Simulation summary

formula, symmetry, method, remark, magnetic moment per formula unit [μB]
tetragonal PtFe2Ta, P4/mmm, vdW-DF, another spin order may be lower, 2.77
CaTeO3, P21/c, r2SCAN+rVV10, -, 0.00
rhombohedral Fe3RbCs2F9, R-3m, r²SCAN, another spin order may be lower, 3.98
SrAgCuSiTe4, I-4, r²SCAN, -, 0.00
shandite Sn2Co3S2, -, PBE, -, 1.00
GdSbO4, P21/c, r²SCAN, -, 0.00
rhombohedral Al3MnGe, R-3m, r²SCAN, -, 0.00
FeCaSi2O6 hedenbergite, -, HSE06, -, 4.0